We ran r2SCAN+U on the (0 0 1) face of strontium cobalt oxide (Sr6Co5O15) in C2, no. 5 (terminated by 2 O over Sr, from the bulk band edges) and found that its E_vac − E_CBM is 3.67 eV. We ran vdW-DF3-opt2 on the (10-10) face of thallium zirconium fluoride (Tl2ZrF6) in P-3m1, no. 164 (t_film = 10.5 Å) and found that its E_vac − E_CBM is 2.44 eV. When the (0 1 0) face of Cu3Ag3P2S8 in P1, no. 1 (terminated by 2 S over AgCu, from the bulk band edges) is calculated with HSE06, the E_vac − E_CBM is 3.53 eV. When the (1 1 0) face of platinum tin telluride (PtSnTe) in P213, no. 198 (terminated by half a plane of Te over Pt2SnTe, from the bulk band edges) is calculated with r2SCAN, the E_vac − E_CBM is 4.83 eV. When the (102) surface of Cu2InGaSe4 in I-4 (ending in half a plane of Se over Se, from the bulk band edges) is calculated with r2SCAN, the E_vac − E_CBM is 4.82 eV. When the (1 0 0) face of monoclinic AlGaO3 in C2/m, no. 12 (terminated by O over AlO, from the bulk band edges) is calculated with HSE06, the E_vac − E_CBM is 2.72 eV. When a two-dimensional (2D) nanosheet of tin sulfide (SnS2) in R-3m, no. 166 (N = 3 layers) is calculated with PBEsol+D3(BJ), the E_vac − E_CBM is 5.24 eV. As measured, SnS2 (P-3m1) has a surface electron affinity of 4.16 eV (single crystal, 300 K, slight surface contamination, possible band bending, XPS and IPES). When the (0 0 1) face of PtCu2Er2Ba3O10 in C2/m, no. 12 (terminated by half a plane of O over BaO, from the bulk band edges) is calculated with HSE06 (remark: 4f levels left out), the E_vac − E_CBM is 2.62 eV. We ran HSE06 on the (0 0 1) face of defect chalcopyrite Ga2CdTe4 (terminated by half a plane of Ga over 2 Te, from the bulk band edges) and found that its E_vac − E_CBM is 3.45 eV. We ran LDA on a two-dimensional (2D) nanosheet of zirconium sulfide (ZrS2) in R-3m, no. 166 (N = 2 layers) and found that its E_vac − E_CBM is 5.76 eV. When the (1 0 2) face of Zn2TeSe in I-42d, no. 122 (terminated by Zn over Zn2Te2Se2, from the bulk band edges) is calculated with HSE06, the E_vac − E_CBM is 3.60 eV. When the (110) surface of Rb3BAs2 in C2/c (6.5 Å film) is calculated with PBEsol+D3, the E_vac − E_CBM is 0.88 eV.